Calculated properties

BaCu2P2S6 in No. 2 was studied in r²SCAN shifted to the HSE06 gap, where its static refractive index n(0) equals 2.35, its electronic part of the relative permittivity (εel) equals 5.51, its refractive index at 589 nm equals 2.48, its birefringence Δn at long wavelengths equals 0.243, its birefringence value (Δn) at λ = 589 nm equals 0.285 and its reciprocal dispersive power equals 13.